When Na₂Sb₂(C₂O₄)F₆ [C2/c] is calculated with r2SCAN, the C_V at 50 K is 82 J/(mol K), the C_V at 100 K is 165 J/(mol K), the C_V at 200 K is 258 J/(mol K), the C_V at 298 K is 302 J/(mol K), the C_V at 600 K is 358 J/(mol K) and the C_V at 1000 K is 381 J/(mol K).
We ran r2SCAN on Ba₃Si₆O₉N₄ [P3] and found that its C_V at 50 K is 66 J/(mol K), its C_V at 100 K is 150 J/(mol K), its C_V at 200 K is 275 J/(mol K), its C_V at 298 K is 356 J/(mol K), its C_V at 600 K is 475 J/(mol K) and its C_V at 1000 K is 519 J/(mol K).
When YHf₃N₄ [P6₃/mmc] is calculated with r2SCAN, the C_V at 50 K is 30.4 J/(mol K), the C_V at 100 K is 73.6 J/(mol K), the C_V at 200 K is 129.6 J/(mol K), the C_V at 298 K is 159.2 J/(mol K), the C_V at 600 K is 188.0 J/(mol K) and the C_V at 1000 K is 195.2 J/(mol K).
In experiments on BiAsO4 (phase not stated), the heat capacity is 121.12 J/(mol K) (298.15 K). We ran r2SCAN on rooseveltite (bismuth(III) arsenate) (BiAsO4) and found that its C_V at 50 K is 28.2 J/(mol K), its C_V at 100 K is 58.2 J/(mol K), its C_V at 200 K is 93.6 J/(mol K), its C_V at 298 K is 113.4 J/(mol K), its C_V at 600 K is 137.4 J/(mol K) and its C_V at 1000 K is 144.6 J/(mol K).
We ran r2SCAN on PtRhF₆ [P1̄] and found that its C_V at 50 K is 30.4 J/(mol K), its C_V at 100 K is 75.2 J/(mol K), its C_V at 200 K is 135.2 J/(mol K), its C_V at 298 K is 163.2 J/(mol K), its C_V at 600 K is 188.8 J/(mol K) and its C_V at 1000 K is 195.2 J/(mol K).
We ran r2SCAN on HfFeRhAl [F4̄3m] and found that its C_V at 50 K is 15.6 J/(mol K), its C_V at 100 K is 50.4 J/(mol K), its C_V at 200 K is 82.0 J/(mol K), its C_V at 298 K is 90.8 J/(mol K), its C_V at 600 K is 97.6 J/(mol K) and its C_V at 1000 K is 98.8 J/(mol K).
We ran r2SCAN on orthorhombic antiperovskite Ca₃PN and found that its C_V at 50 K is 22.5 J/(mol K), its C_V at 100 K is 60.5 J/(mol K), its C_V at 200 K is 98.0 J/(mol K), its C_V at 298 K is 111.0 J/(mol K), its C_V at 600 K is 121.0 J/(mol K) and its C_V at 1000 K is 123.5 J/(mol K).
When C12H24INaO6 [R-3] is calculated with r²SCAN+rVV10, the C_V at 50 K is 106 J/(mol K), the C_V at 100 K is 176 J/(mol K), the C_V at 200 K is 273 J/(mol K), the C_V at 298 K is 365 J/(mol K), the C_V at 600 K is 629 J/(mol K) and the C_V at 1000 K is 818 J/(mol K).
When Cu₂ZnGeSe₂S₂ [Fmm2] is calculated with r2SCAN, the C_V at 50 K is 59.2 J/(mol K), the C_V at 100 K is 119.2 J/(mol K), the C_V at 200 K is 169.6 J/(mol K), the C_V at 298 K is 184.8 J/(mol K), the C_V at 600 K is 196.0 J/(mol K) and the C_V at 1000 K is 198.4 J/(mol K).
We ran r²SCAN+rVV10 on K₂HgSnSe₄ [I4̄2m] and found that its C_V at 50 K is 96.8 J/(mol K), its C_V at 100 K is 155.2 J/(mol K), its C_V at 200 K is 185.6 J/(mol K), its C_V at 298 K is 192.8 J/(mol K), its C_V at 600 K is 197.6 J/(mol K) and its C_V at 1000 K is 199.2 J/(mol K).
We ran r²SCAN+rVV10 on Cs₂SiSe₄ [C2/m] and found that its C_V at 50 K is 91.0 J/(mol K), its C_V at 100 K is 127.4 J/(mol K), its C_V at 200 K is 154.0 J/(mol K), its C_V at 298 K is 163.8 J/(mol K), its C_V at 600 K is 171.5 J/(mol K) and its C_V at 1000 K is 173.6 J/(mol K).
We ran r2SCAN on Sc₄Ir₇Si₆ [Im3̄m] and found that its C_V at 50 K is 90 J/(mol K), its C_V at 100 K is 216 J/(mol K), its C_V at 200 K is 338 J/(mol K), its C_V at 298 K is 381 J/(mol K), its C_V at 600 K is 413 J/(mol K) and its C_V at 1000 K is 420 J/(mol K).
As measured, Bi4Ta2O11 (phase not stated) has a heat capacity of 363.2 J/(mol K) (298.15 K). We ran r2SCAN on Bi₄Ta₂O₁₁ [P1̄] and found that its C_V at 50 K is 92 J/(mol K), its C_V at 100 K is 182 J/(mol K), its C_V at 200 K is 294 J/(mol K), its C_V at 298 K is 347 J/(mol K), its C_V at 600 K is 400 J/(mol K) and its C_V at 1000 K is 415 J/(mol K).
We ran r2SCAN on LiGaGeO4 [R-3] and found that its C_V at 50 K is 17.5 J/(mol K), its C_V at 100 K is 48.3 J/(mol K), its C_V at 200 K is 94.5 J/(mol K), its C_V at 298 K is 123.2 J/(mol K), its C_V at 600 K is 157.5 J/(mol K) and its C_V at 1000 K is 168.0 J/(mol K).
We ran r²SCAN+rVV10 on HfSe2 [R-3m] and found that its C_V at 50 K is 26.7 J/(mol K), its C_V at 100 K is 53.1 J/(mol K), its C_V at 200 K is 68.1 J/(mol K), its C_V at 298 K is 71.7 J/(mol K), its C_V at 600 K is 74.1 J/(mol K) and its C_V at 1000 K is 74.4 J/(mol K).
We ran r²SCAN+rVV10 on CsCeS₂ [R3̄m] and found that its C_V at 50 K is 38.8 J/(mol K), its C_V at 100 K is 70.0 J/(mol K), its C_V at 200 K is 90.0 J/(mol K), its C_V at 298 K is 95.2 J/(mol K), its C_V at 600 K is 98.4 J/(mol K) and its C_V at 1000 K is 99.2 J/(mol K).
We ran r2SCAN on MoTe2O7 [P21/c] and found that its C_V at 50 K is 39 J/(mol K), its C_V at 100 K is 88 J/(mol K), its C_V at 200 K is 152 J/(mol K), its C_V at 298 K is 188 J/(mol K), its C_V at 600 K is 228 J/(mol K) and its C_V at 1000 K is 241 J/(mol K).
When EuIrP [P2₁3] is calculated with r2SCAN, the C_V at 50 K is 28.2 J/(mol K), the C_V at 100 K is 47.1 J/(mol K), the C_V at 200 K is 62.7 J/(mol K), the C_V at 298 K is 68.4 J/(mol K), the C_V at 600 K is 73.2 J/(mol K) and the C_V at 1000 K is 74.1 J/(mol K).
We ran r2SCAN on Ba₃Ho₂Cu₂PtO₁₀ [C2/m] and found that its C_V at 50 K is 83 J/(mol K), its C_V at 100 K is 189 J/(mol K), its C_V at 200 K is 315 J/(mol K), its C_V at 298 K is 373 J/(mol K), its C_V at 600 K is 427 J/(mol K) and its C_V at 1000 K is 441 J/(mol K).
When Mg3P2 [P42/nmc] is calculated with r2SCAN, the C_V at 50 K is 16.0 J/(mol K), the C_V at 100 K is 53.5 J/(mol K), the C_V at 200 K is 95.5 J/(mol K), the C_V at 298 K is 110.0 J/(mol K), the C_V at 600 K is 120.5 J/(mol K) and the C_V at 1000 K is 123.5 J/(mol K).
We ran r²SCAN+rVV10 on ordered InTe₀.₅S₂.₅ [P1] and found that its C_V at 50 K is 33.6 J/(mol K), its C_V at 100 K is 58.4 J/(mol K), its C_V at 200 K is 83.2 J/(mol K), its C_V at 298 K is 91.6 J/(mol K), its C_V at 600 K is 97.6 J/(mol K) and its C_V at 1000 K is 98.8 J/(mol K).
We ran r²SCAN+rVV10 on Bi₂Te [P3̄m1] and found that its C_V at 50 K is 49.8 J/(mol K), its C_V at 100 K is 66.6 J/(mol K), its C_V at 200 K is 72.6 J/(mol K), its C_V at 298 K is 73.8 J/(mol K), its C_V at 600 K is 74.7 J/(mol K) and its C_V at 1000 K is 74.7 J/(mol K).
We ran r²SCAN+rVV10 on demicheleite-(Cl) (bismuth sulfide chloride) (BiSCl) and found that its C_V at 50 K is 28.5 J/(mol K), its C_V at 100 K is 50.1 J/(mol K), its C_V at 200 K is 66.3 J/(mol K), its C_V at 298 K is 70.5 J/(mol K), its C_V at 600 K is 73.8 J/(mol K) and its C_V at 1000 K is 74.4 J/(mol K).
When C₇H₂NBr₂Cl [P2₁/m] is calculated with r²SCAN+rVV10, the C_V at 50 K is 53 J/(mol K), the C_V at 100 K is 90 J/(mol K), the C_V at 200 K is 138 J/(mol K), the C_V at 298 K is 173 J/(mol K), the C_V at 600 K is 240 J/(mol K) and the C_V at 1000 K is 280 J/(mol K).